{"compound": "hexagonal Sc3Ir3Ge2B", "space_group": "P-62m, hexagonal", "method": "r2SCAN with the coupling to phonons", "electronic specific heat coefficient γ calculated with r2SCAN [mJ/(mol K²)]": 9.87}